Computed values

Cu3 Pd1 Y4 in Pmm2; r2SCAN; imaginary part of the interband dielectric function at 3 eV 7.0; imaginary part of the interband dielectric function at 5 eV 5.6
B6 In1 La4 Ni2 in R-3m; r2SCAN; imaginary part of the interband dielectric function at 3 eV 16; imaginary part of the interband dielectric function at 5 eV 8.3
Ge3 Si1 Sr2 Zn4 in P-4m2; r2SCAN; imaginary part of the interband dielectric function at 3 eV 21; imaginary part of the interband dielectric function at 5 eV 7.2
Cu3 S4 Ti1 in P-43m; r2SCAN; imaginary part of the interband dielectric function at 3 eV 11; imaginary part of the interband dielectric function at 5 eV 2.8
Mg2Au3 in I4/mmm; r2SCAN; imaginary part of the interband dielectric function at 3 eV 6.0; imaginary part of the interband dielectric function at 5 eV 4.4
Ca4 P1 in Pm-3m; r²SCAN+rVV10; imaginary part of the interband dielectric function at 0.5 eV 29; imaginary part of the interband dielectric function at 0.75 eV 28; imaginary part of the interband dielectric function at 1 eV 22; imaginary part of the interband dielectric function at 1.25 eV 16; imaginary part of the interband dielectric function at 1.5 eV 13; imaginary part of the interband dielectric function at 2 eV 5.7
SrIn2As in Amm2; r²SCAN+rVV10; imaginary part of the interband dielectric function at 0.5 eV 19; imaginary part of the interband dielectric function at 0.75 eV 33; imaginary part of the interband dielectric function at 1 eV 29; imaginary part of the interband dielectric function at 1.25 eV 22; imaginary part of the interband dielectric function at 1.5 eV 18; imaginary part of the interband dielectric function at 2 eV 17
BaAu3Zn2 in Cmcm; r2SCAN; imaginary part of the interband dielectric function at 3 eV 8.8; imaginary part of the interband dielectric function at 5 eV 5.3
CaPtP in P-6m2; r2SCAN; imaginary part of the interband dielectric function at 0.5 eV 0.00; imaginary part of the interband dielectric function at 0.75 eV 0.01; imaginary part of the interband dielectric function at 1 eV 1.7; imaginary part of the interband dielectric function at 1.25 eV 22; imaginary part of the interband dielectric function at 1.5 eV 24; imaginary part of the interband dielectric function at 2 eV 6.0
Ca2 Mg1 Ni2 in Immm; r2SCAN; imaginary part of the interband dielectric function at 0.5 eV 26; imaginary part of the interband dielectric function at 0.75 eV 39; imaginary part of the interband dielectric function at 1 eV 25; imaginary part of the interband dielectric function at 1.25 eV 22; imaginary part of the interband dielectric function at 1.5 eV 20; imaginary part of the interband dielectric function at 2 eV 17
Cu3 La2 Si1 in Fmmm; r2SCAN; imaginary part of the interband dielectric function at 3 eV 9.1; imaginary part of the interband dielectric function at 5 eV 7.2
S1 Se1 Ta1 in R3m; r²SCAN+rVV10; imaginary part of the interband dielectric function at 3 eV 6.2; imaginary part of the interband dielectric function at 5 eV 9.6
InBi in P4/nmm; r²SCAN+rVV10; imaginary part of the interband dielectric function at 0.5 eV 47; imaginary part of the interband dielectric function at 0.75 eV 39; imaginary part of the interband dielectric function at 1 eV 35; imaginary part of the interband dielectric function at 1.25 eV 41; imaginary part of the interband dielectric function at 1.5 eV 49; imaginary part of the interband dielectric function at 2 eV 42
Cu2 Sc1 Zn1 in Fm-3m; r2SCAN; imaginary part of the interband dielectric function at 3 eV 8.1; imaginary part of the interband dielectric function at 5 eV 10
Al3 Sr2 in Fdd2; r2SCAN; imaginary part of the interband dielectric function at 3 eV 9.5; imaginary part of the interband dielectric function at 5 eV 4.2
Ca2IrCu in Amm2; r2SCAN; imaginary part of the interband dielectric function at 0.5 eV 64; imaginary part of the interband dielectric function at 0.75 eV 38; imaginary part of the interband dielectric function at 1 eV 28; imaginary part of the interband dielectric function at 1.25 eV 19; imaginary part of the interband dielectric function at 1.5 eV 17; imaginary part of the interband dielectric function at 2 eV 16